Task: estimate the Boltzmann equation in r2SCAN result for LiBO2 (space group I-42d, No. 122) (temperature: 300).
Answer: avg. lattice thermal conductivity (LTC) at 300 K with the r2SCAN meta-GGA 35.3 W/m·K, lowest directional κ_L at 300 K (r2SCAN, phonon BTE) 34.03 W/m·K, mean relative phonon linewidth at 300 K (BTE, r2SCAN) 0.80 % and off-diagonal share of the lattice thermal conductivity at 300 K from r2SCAN Boltzmann transport 1.00 %